First-principles data

With revPBE, we obtain for c-HfO$_2$ a cell volume of 134.5 Å³, a number of atoms in the cell of 12 and a volume per atom of 11.21 Å³. With r²SCAN+D3(BJ), we obtain for α-KHF2 (I4/mcm) a cell volume (16 atoms) of 208.3 Å³.